Crystal  Symmetry  System  Method  Remark  V/N [Å³/atom]
Ag2NiO3  C2/m  -  r²SCAN+U  -  12.4
Zr4CdAg  P4/mmm  -  DFT-PBEsol  -  20.9
CaHfNi2  P4/mmm  -  r²SCAN+rVV10  -  17.6
Ba2HfZrO6  Fm-3m  -  DFT-r2SCAN  -  14.7
K2CePa2Se6  C2/m  -  r²SCAN+rVV10  -  32.8
ZrFeSb  F-43m  -  DFT-r2SCAN  -  19.6
Ir12Co2Ni  I4/m  -0.8% biaxial strain in the (001) plane  DFT-r2SCAN  doubtful  13.6
MgP8N14  Cmcm  -  DFT-r2SCAN  -  10.7